formula & symmetry & case & functional & volume change on inserting one S atom [Å^3] & total magnetic moment of the cell with one extra S atom relative to the pristine cell [Bohr magnetons] \\
\hline
InTi$_{2}$N & P6$_{3}$/mmc & S interstitial (S$_\text{i}$) & DFT-r2SCAN & 29.8 & 0.00 \\